First-principles data

Task: estimate the DFT-r2SCAN result for SrCaPt (#62).
Answer: DOS at the Fermi level 0.29 per eV per atom

Q: What does r²SCAN+rVV10 give for ordered La3IrTe0.5Se1.5 (#12)?
A: The DOS at the Fermi level is 0.51 per eV per atom.

Q: What does DFT-r2SCAN give for MgIrIn (#70)?
A: The DOS at the Fermi level is 0.37 per eV per atom.

Q: What does DFT-r2SCAN give for Y2ScIn3 (#123)?
A: The DOS at the Fermi level is 0.53 per eV per atom.

Task: estimate the DFT-r2SCAN result for Cr4GeSiC2 (P-6m2).
Answer: DOS at the Fermi level 0.62 per eV per atom

Q: What does DFT-r2SCAN give for Au5Sb (#12)?
A: The DOS at the Fermi level is 0.36 per eV per atom.

Q: What does DFT-r2SCAN give for Y3RhPt2Zn3 (P-62m)?
A: The DOS at the Fermi level is 0.58 per eV per atom.

Task: estimate the DFT-r2SCAN result for ordered Zr0.2Ti0.8Mn (#123).
Answer: DOS at the Fermi level 0.90 per eV per atom

Task: estimate the DFT-r2SCAN result for FePd2Ag (#123).
Answer: DOS at the Fermi level 0.38 per eV per atom

Task: estimate the DFT-r2SCAN result for Sr2Pd3AgSn4 (P-4m2).
Answer: DOS at the Fermi level 0.44 per eV per atom

Task: estimate the DFT-r2SCAN result for HfNbSi2 (#26).
Answer: DOS at the Fermi level 0.42 per eV per atom

Task: estimate the r²SCAN+rVV10 result for ScIn2Se4 (R-3m).
Answer: DOS at the Fermi level 0.53 per eV per atom

Q: What does DFT-r2SCAN give for TiRuAl (#63)?
A: The DOS at the Fermi level is 0.58 per eV per atom.

Q: What does DFT-r2SCAN give for MgRh2Pt (#74)?
A: The DOS at the Fermi level is 0.74 per eV per atom.

Q: What does DFT-r2SCAN give for ScZnAl2 (#123)?
A: The DOS at the Fermi level is 0.29 per eV per atom.

Task: estimate the DFT-r2SCAN result for Ta2Nb3W2 (C2/m).
Answer: DOS at the Fermi level 1.00 per eV per atom

Task: estimate the DFT-r2SCAN result for Sr2Pd3Ge4Si (P-4m2).
Answer: DOS at the Fermi level 0.38 per eV per atom

Task: estimate the DFT-r2SCAN result for V3W (Fm-3m).
Answer: DOS at the Fermi level 1.20 per eV per atom

Task: estimate the DFT-r2SCAN result for MgPt4In3 (#139).
Answer: DOS at the Fermi level 0.28 per eV per atom

Q: What does DFT-r2SCAN give for Hf4GaGe (#97)?
A: The DOS at the Fermi level is 0.56 per eV per atom.

Q: What does DFT-r2SCAN give for ordered SrAg2In1.5Al0.5 (#115)?
A: The DOS at the Fermi level is 0.53 per eV per atom.

Task: estimate the DFT-r2SCAN result for Ce2TcNi3Si4 (#115).
Answer: DOS at the Fermi level 0.50 per eV per atom

Task: estimate the DFT-r2SCAN result for SrPd4Al6 (#187).
Answer: DOS at the Fermi level 0.29 per eV per atom

Q: What does DFT-r2SCAN give for Sc4BiP3 (#194)?
A: The DOS at the Fermi level is 0.28 per eV per atom.

Q: What does DFT-r2SCAN give for Co25Al4 (I-43m)?
A: The DOS at the Fermi level is 0.94 per eV per atom.

Task: estimate the DFT-r2SCAN result for La2CuIn8 (#123).
Answer: DOS at the Fermi level 0.41 per eV per atom

Task: estimate the DFT-r2SCAN result for Y6ScS8 (Fm-3m).
Answer: DOS at the Fermi level 0.36 per eV per atom

Task: estimate the r²SCAN+rVV10 result for CeEuO2Br2 (#99).
Answer: DOS at the Fermi level 1.45 per eV per atom

Task: estimate the DFT-r2SCAN result for CaRhAu (#74).
Answer: DOS at the Fermi level 0.69 per eV per atom

Q: What does DFT-r2SCAN give for Mg3Au2Sn (P4/mmm)?
A: The DOS at the Fermi level is 0.30 per eV per atom.

Task: estimate the DFT-r2SCAN result for NiPdGaAl (P4mm).
Answer: DOS at the Fermi level 0.34 per eV per atom

Task: estimate the DFT-r2SCAN result for Sc5Pd2Au (#140).
Answer: DOS at the Fermi level 0.82 per eV per atom